Simulation summary

[DFT-PBEsol] CoPtNi2 (space group Pmmm, No. 47): conventional cell volume (4 atoms) = 46.83 Å³, volume per atom = 11.71 Å³
[DFT-r2SCAN] Fr2HfH6 (space group P-3m1, No. 164): unit cell volume = 187.8 Å³, number of formula units Z = 1
[DFT-r2SCAN] Rb2PoBr6 (space group Fm-3m, No. 225): cell volume V = 1320 Å³, number of atoms in the cell = 36, volume per atom = 36.65 Å³
[SevenNet-0 (machine-learned potential)] KAg2AsO4 (space group I-42m, No. 121): unit cell volume (Z = 2) = 260.1 Å³, volume per atom = 16.26 Å³
[PET-OMat-S (machine-learned potential)] Zr3Pd (space group Pm-3n, No. 223): unit-cell volume (8 atoms) = 165.3 Å³, volume per atom = 20.66 Å³
[r2SCAN+rVV10] CsCaAs (space group P4/nmm): volume of the unit cell = 217.6 Å³, number of atoms in the cell = 6, volume per atom = 36.26 Å³
[rev-vdW-DF2] TaAu4 (space group I4/mmm, No. 139): cell volume (10 atoms) = 174.7 Å³
[PET-MAD-S 1.6 (machine-learned potential)] Li2Co3BiO8 (space group R-3m, No. 166): cell volume V (hexagonal axes, 42 atoms) = 423.9 Å³
[DFT (LDA)] LiAsCO (space group Cmcm, No. 63): unit cell volume = 267.5 Å³, number of formula units Z = 4
[DFT-r2SCAN] MnGa2Al6 (space group P-62m, No. 189): conventional cell volume = 138.6 Å³, number of atoms in the cell = 9
[r2SCAN-L] WAs (space group P4/nmm, No. 129): volume of the unit cell = 64.06 Å³, number of formula units Z = 2
[r2SCAN+rVV10] CaYSe2 (space group R-3m, No. 166): cell volume (hexagonal axes, 12 atoms) = 293.2 Å³, volume per atom = 24.43 Å³